{"formula": "barium lead selenide BaPb3Se4", "sg": "Cmmm", "xc": "SCAN", "unit cell volume (Z = 2) [Å³]": 496.3, "volume per atom [Å³]": 31.02}
{"formula": "intermetallic Zr3V2Ir15", "sg": "P4/mmm", "xc": "DFT-PBE", "conventional cell volume [Å³]": 301.4, "number of formula units Z": 1, "volume per atom [Å³]": 15.07}
{"formula": "platinum iridium silicide PtIrSi", "sg": "F-43m", "xc": "LAK", "unit-cell volume (12 atoms) [Å³]": 183.4}
{"formula": "intermetallic W2RhAl5", "sg": "P4/mmm", "xc": "DFT-PBE", "unit cell volume [Å³]": 121.7, "number of formula units Z": 1}
{"formula": "intermetallic Ca6InAl2", "sg": "Immm", "xc": "DFT (r2SCAN)", "unit-cell volume [Å³]": 1163, "number of atoms in the cell": 36}
{"formula": "O7P2Te2", "sg": "C2/m", "xc": "DFT-PBEsol", "unit cell volume (22 atoms) [Å³]": 335.8, "volume per atom [Å³]": 15.27}
{"formula": "Ca(OH)2·H2O", "sg": "Cm", "xc": "r2SCAN+rVV10", "unit cell volume [Å³]": 145.3, "number of atoms in the cell": 16}
{"formula": "intermetallic FeCo3", "sg": "Cmmm", "xc": "WC", "cell volume [Å³]": 85.67, "number of atoms in the cell": 8}
{"formula": "ordered SrMg0.5Zn1.5", "sg": "Imm2", "xc": "DFT (r2SCAN)", "unit cell volume (12 atoms) [Å³]": 328.7}
{"formula": "AlB2N2P", "sg": "P3m1", "xc": "DFT-PBEsol", "unit cell volume [Å³]": 57.01, "number of formula units Z": 1}
{"formula": "c-boron nitride", "xc": "DFT-PBEsol", "volume of the unit cell [Å³]": 46.96, "number of formula units Z": 4}
{"formula": "K2PdI2Br4", "sg": "C2/m", "xc": "r2SCAN+rVV10", "unit-cell volume (Z = 2) [Å³]": 571.9, "volume per atom [Å³]": 31.77}
{"formula": "intermetallic MnFePtNi9", "sg": "Amm2", "xc": "SevenNet-0 (machine-learned potential)", "cell volume [Å³]": 274.1, "number of formula units Z": 2}
{"formula": "Au2SbTe", "sg": "R3m", "xc": "DFT (r2SCAN)", "cell volume V (hexagonal axes, 12 atoms) [Å³]": 287.2}
{"formula": "zinc-blende MgSe", "sg": "F-43m", "xc": "DFT-PBEsol", "unit cell volume (Z = 4) [Å³]": 209.2}
{"formula": "rubidium cadmium phosphide Rb4CdP2", "sg": "R-3m", "xc": "DFT-PBEsol", "volume of the unit cell (hexagonal axes) [Å³]": 822.4, "number of formula units Z": 3}
{"formula": "Au3Zn", "sg": "P4/mmm", "xc": "hybrid DFT (HSE06)", "unit cell volume (4 atoms) [Å³]": 66.76}
{"formula": "Zr2CoSi2", "sg": "C2/m", "xc": "DFT-PBEsol", "cell volume V (20 atoms) [Å³]": 312.1}
{"formula": "Pt", "sg": "Fm-3m", "xc": "DFT (LDA)", "unit cell volume (4 atoms) [Å³]": 58.94, "volume per atom [Å³]": 14.73}
{"formula": "Au4InSnSb2", "sg": "I4/mmm", "xc": "DFT-PBEsol", "unit cell volume [Å³]": 360.2, "number of atoms in the cell": 16}
{"formula": "nickel iridium oxide NiIrO3", "sg": "R-3", "xc": "DFT (r2SCAN)", "unit cell volume (hexagonal axes) [Å³]": 308.4, "number of formula units Z": 6}
{"formula": "Bi2Sb2Se5Te", "sg": "P-1", "xc": "r2SCAN+rVV10", "unit cell volume (40 atoms) [Å³]": 1218}
{"formula": "Ti2Ni2AlBi", "sg": "I-42d", "xc": "SOGGA", "unit-cell volume [Å³]": 394.9, "number of formula units Z": 4, "volume per atom [Å³]": 16.45}
{"formula": "InIrO4", "sg": "P21/c", "xc": "DFT (r2SCAN)", "unit-cell volume (12 atoms) [Å³]": 141.0, "volume per atom [Å³]": 11.75}